TaSnSi$_{6}$C$_{4}$Ge$_{4}$ [Amm2, No. 38]
functional: PET-OMAD-S (machine-learned potential)
unit cell volume: 503.2 Å³
number of formula units Z: 2

RuSn$_{8}$ [P$\bar{6}$2m, No. 189]
functional: r²SCAN
volume of the unit cell (Z = 1): 229.9 Å³
volume per atom: 25.55 Å³

Ga$_{5}$P$_{3}$As$_{2}$ [C2, No. 5]
functional: r²SCAN
unit cell volume: 423.6 Å³
number of formula units Z: 2

In2Ga3As5 [R3m]
functional: PBE
unit-cell volume (hexagonal axes, 30 atoms): 783.0 Å³